Simulation summary

Crystal	Space group	Functional	Result	expt.
Sr3Pd3Sn	Cmcm	r2SCAN	energy above hull 47 meV/atom; cohesive energy 3.68 eV/atom; states at Fermi level 0.50 per eV per atom; unenhanced Sommerfeld coefficient 8.26 mJ/(mol K²); density 6.31 g/cm³; formation energy with spin-orbit coupling -0.685 eV/atom	-
Mg3Ag4	I4/mmm	r2SCAN	energy above hull 9 meV/atom; cohesive energy 2.55 eV/atom; states at Fermi level 0.27 per eV per atom; unenhanced Sommerfeld coefficient 4.48 mJ/(mol K²); density 6.69 g/cm³	-
InTe3	Cmcm	r2SCAN+rVV10	energy above hull 79 meV/atom; cohesive energy 2.73 eV/atom; states at Fermi level 0.35 per eV per atom; unenhanced Sommerfeld coefficient 3.28 mJ/(mol K²); density 6.73 g/cm³; formation energy with spin-orbit coupling -0.191 eV/atom	-
V5Mn	Imma	r2SCAN	energy above hull 13 meV/atom; cohesive energy 4.49 eV/atom; states at Fermi level 1.07 per eV per atom; unenhanced Sommerfeld coefficient 15.12 mJ/(mol K²); density 6.58 g/cm³	-
VMoSb4	Cm	r2SCAN	energy above hull 35 meV/atom; cohesive energy 3.47 eV/atom; states at Fermi level 0.22 per eV per atom; unenhanced Sommerfeld coefficient 3.06 mJ/(mol K²); density 8.18 g/cm³; formation energy with spin-orbit coupling -0.058 eV/atom	-
YAsSe	P4/nmm	r2SCAN	energy above hull 22 meV/atom; cohesive energy 4.81 eV/atom; states at Fermi level 0.12 per eV per atom; unenhanced Sommerfeld coefficient 0.84 mJ/(mol K²); density 6.03 g/cm³	-
C14 TaCo2	-	r2SCAN	energy above hull 38 meV/atom; cohesive energy 5.90 eV/atom; states at Fermi level 1.11 per eV per atom; unenhanced Sommerfeld coefficient 7.83 mJ/(mol K²); density 12.89 g/cm³; formation energy with spin-orbit coupling -0.104 eV/atom	TaCo2 (α, MgZn2 type, P63/mmc): density 12.73 g/cm³ (X-ray density, X-ray diffraction)
La12ScAl3	P4/mmm	r2SCAN	energy above hull 55 meV/atom; cohesive energy 4.02 eV/atom; states at Fermi level 1.28 per eV per atom; unenhanced Sommerfeld coefficient 48.3 mJ/(mol K²); density 5.86 g/cm³	-
Ti2InB2	Cmmm	r2SCAN	energy above hull 102 meV/atom; cohesive energy 5.53 eV/atom; states at Fermi level 0.39 per eV per atom; unenhanced Sommerfeld coefficient 4.60 mJ/(mol K²); density 6.10 g/cm³	-
La4IrPS2	P2/m	r2SCAN+rVV10	energy above hull 68 meV/atom; cohesive energy 6.12 eV/atom; states at Fermi level 0.75 per eV per atom; unenhanced Sommerfeld coefficient 14.16 mJ/(mol K²); density 6.61 g/cm³; formation energy with spin-orbit coupling -1.832 eV/atom	-
MnIrPd6	Fm-3m	r2SCAN	energy above hull 58 meV/atom; cohesive energy 4.51 eV/atom; states at Fermi level 1.09 per eV per atom; unenhanced Sommerfeld coefficient 20.48 mJ/(mol K²); density 12.46 g/cm³; formation energy with spin-orbit coupling -0.147 eV/atom	-
Ba2Bi	I4/mmm	r2SCAN+rVV10	energy above hull 20 meV/atom; cohesive energy 3.34 eV/atom; states at Fermi level 0.41 per eV per atom; unenhanced Sommerfeld coefficient 2.91 mJ/(mol K²); density 6.04 g/cm³; formation energy with spin-orbit coupling -0.990 eV/atom	-
Rh8Zn5B4	Cmmm	r2SCAN	energy above hull 5 meV/atom; cohesive energy 4.92 eV/atom; states at Fermi level 0.23 per eV per atom; unenhanced Sommerfeld coefficient 9.0 mJ/(mol K²); density 9.78 g/cm³	-
CdInSbS	R3m	r2SCAN+rVV10	energy above hull 70 meV/atom; cohesive energy 2.89 eV/atom; states at Fermi level 0.007 per eV per atom; unenhanced Sommerfeld coefficient 0.072 mJ/(mol K²); density 5.28 g/cm³; formation energy with spin-orbit coupling -0.423 eV/atom	-
BaAsTeO6	P312	r2SCAN	energy above hull 154 meV/atom; cohesive energy 4.34 eV/atom; states at Fermi level 0.30 per eV per atom; unenhanced Sommerfeld coefficient 6.39 mJ/(mol K²); density 5.26 g/cm³; formation energy with spin-orbit coupling -1.635 eV/atom	-
MgHfZrAg	P4mm	r2SCAN	energy above hull 13 meV/atom; cohesive energy 4.26 eV/atom; states at Fermi level 0.36 per eV per atom; unenhanced Sommerfeld coefficient 3.40 mJ/(mol K²); density 7.95 g/cm³; formation energy with spin-orbit coupling -0.105 eV/atom	-
Ca2Pt2Si	C2/c	r2SCAN	energy above hull 0.0 meV/atom; cohesive energy 5.12 eV/atom; states at Fermi level 0.42 per eV per atom; unenhanced Sommerfeld coefficient 4.90 mJ/(mol K²); density 8.01 g/cm³; formation energy with spin-orbit coupling -1.065 eV/atom	-
Ta4PtC2	Cmcm	r2SCAN	energy above hull 51 meV/atom; cohesive energy 8.21 eV/atom; states at Fermi level 0.36 per eV per atom; unenhanced Sommerfeld coefficient 6.02 mJ/(mol K²); density 15.95 g/cm³; formation energy with spin-orbit coupling -0.679 eV/atom	-
HfRh2Pt8	C2/m	r2SCAN	energy above hull 41 meV/atom; cohesive energy 6.12 eV/atom; states at Fermi level 1.04 per eV per atom; unenhanced Sommerfeld coefficient 27.0 mJ/(mol K²); density 19.09 g/cm³; formation energy with spin-orbit coupling -0.406 eV/atom	-
Ca2ZnSi	Amm2	r2SCAN	energy above hull 51 meV/atom; cohesive energy 3.01 eV/atom; states at Fermi level 0.40 per eV per atom; unenhanced Sommerfeld coefficient 3.76 mJ/(mol K²); density 2.86 g/cm³	-
ZrAuGa	P6_3mc	r2SCAN	energy above hull 0.0 meV/atom; cohesive energy 4.67 eV/atom; states at Fermi level 0.30 per eV per atom; unenhanced Sommerfeld coefficient 2.13 mJ/(mol K²); density 10.66 g/cm³; formation energy with spin-orbit coupling -0.721 eV/atom	-
Ba2PdSe	Cmcm	r2SCAN+rVV10	energy above hull 54 meV/atom; cohesive energy 4.33 eV/atom; states at Fermi level 0.10 per eV per atom; unenhanced Sommerfeld coefficient 0.92 mJ/(mol K²); density 5.70 g/cm³	-
Ag7In2Ga2	C2/m	r2SCAN	energy above hull 66 meV/atom; cohesive energy 2.75 eV/atom; states at Fermi level 0.26 per eV per atom; unenhanced Sommerfeld coefficient 6.6 mJ/(mol K²); density 9.05 g/cm³	-
La3Mg2Ga9	Immm	r2SCAN	energy above hull 32 meV/atom; cohesive energy 3.48 eV/atom; states at Fermi level 0.30 per eV per atom; unenhanced Sommerfeld coefficient 9.8 mJ/(mol K²); density 6.17 g/cm³	-